Simulation summary

| Formula | Symmetry | Functional | Remark | Result |
|---|---|---|---|---|
| Zr2Ti2PdPt3Si4 | Fmm2 | PET-OMat-S (machine-learned potential) | - | unit cell volume (48 atoms) 866.4 Å³ |
| MoRuGe | F-43m | GGA-PBE | - | unit cell volume (12 atoms) 203.6 Å³; volume per atom 16.97 Å³ |
| RbSbP2 | Fd-3m | GGA-PBEsol | - | unit cell volume 1533 Å³; number of formula units Z 8 |
| Zr5TlSb2 | I4/mcm | r²SCAN+rVV10 | - | unit cell volume (Z = 4) 711.7 Å³; volume per atom 22.24 Å³ |
| ScPt2Zn | Pmmn | r²SCAN | - | unit cell volume 126.2 Å³; number of atoms in the cell 8 |
| Bi4O4Se3 | Amm2 | HSEsol | - | unit cell volume (22 atoms) 420.6 Å³; volume per atom 19.12 Å³ |
| HfZr5Si3 | Amm2 | TM | - | unit cell volume (Z = 2) 347.9 Å³ |
| YC2 | P6/mmm | PET-MAD-S 1.6 (machine-learned potential) | - | unit cell volume 32.15 Å³; number of atoms in the cell 3 |
| Sc4GaN5 | C2/m | HISS | - | unit cell volume 217.0 Å³; number of formula units Z 2; volume per atom 10.85 Å³ |
| AuCu I | - | EAM (force field) | doubtful: it relaxed to a cell whose proportions differ from the given one's by over 8% | unit cell volume (Z = 1) 28.22 Å³ |
| MgTi3Ni4 | R-3m | OFR2 | - | unit cell volume (hexagonal axes, 24 atoms) 319.9 Å³; volume per atom 13.33 Å³ |
| Bi14O16(SeO4)5 | C2 | r²SCAN | - | unit cell volume 1636 Å³; number of atoms in the cell 110 |